Within r2SCAN meta-GGA, Sc3Ti3In2 in Pm is found to have an energy above hull of 34 meV/atom, a cohesive energy of 4.15 eV/atom, a states at Fermi level of 0.48 per eV per atom, an unenhanced Sommerfeld coefficient of 9.04 mJ/(mol K²) and a density of 5.04 g/cm³.
MgS$_8$Sc$_6$ in Fm$\bar{3}$m was studied in r2SCAN meta-GGA, where its energy above hull equals 15 meV/atom, its cohesive energy equals 5.41 eV/atom, its states at Fermi level equals 0.30 per eV per atom, its unenhanced Sommerfeld coefficient equals 10.6 mJ/(mol K²) and its density equals 3.26 g/cm³.
Within r2SCAN meta-GGA, La2In2Ga in C2/m is found to have an energy above hull of 55 meV/atom, a cohesive energy of 3.76 eV/atom, a states at Fermi level of 0.61 per eV per atom, an unenhanced Sommerfeld coefficient of 7.20 mJ/(mol K²) and a density of 6.56 g/cm³.
Nb2RhZn in P4/mmm was studied in r2SCAN meta-GGA, where its energy above hull equals 92 meV/atom, its cohesive energy equals 5.22 eV/atom, its states at Fermi level equals 0.70 per eV per atom, its unenhanced Sommerfeld coefficient equals 6.64 mJ/(mol K²) and its density equals 9.40 g/cm³.
Within r2SCAN meta-GGA, AuCoSb$_2$ in P$\bar{3}$m1 is found to have an energy above hull of 89 meV/atom, a cohesive energy of 3.32 eV/atom, a states at Fermi level of 0.51 per eV per atom, an unenhanced Sommerfeld coefficient of 4.84 mJ/(mol K²), a density of 10.41 g/cm³ and a formation energy with spin-orbit coupling of -0.006 eV/atom.
Within r2SCAN meta-GGA, BaCu$_3$O$_6$Sr$_2$ in P4/mmm is found to have an energy above hull of 94 meV/atom, a cohesive energy of 4.68 eV/atom, a states at Fermi level of 0.52 per eV per atom, an unenhanced Sommerfeld coefficient of 14.6 mJ/(mol K²) and a density of 5.58 g/cm³.
Within r2SCAN meta-GGA, Zr2HfScO in P4/mmm, #123 is found to have an energy above hull of 99 meV/atom, a cohesive energy of 6.13 eV/atom, a states at Fermi level of 0.96 per eV per atom, an unenhanced Sommerfeld coefficient of 11.35 mJ/(mol K²), a density of 7.61 g/cm³ and a formation energy with spin-orbit coupling of -1.207 eV/atom.
Within r2SCAN meta-GGA, CuInMg$_4$ in C2/c is found to have an energy above hull of 26 meV/atom, a cohesive energy of 2.28 eV/atom, a states at Fermi level of 0.33 per eV per atom, an unenhanced Sommerfeld coefficient of 4.62 mJ/(mol K²) and a density of 3.68 g/cm³.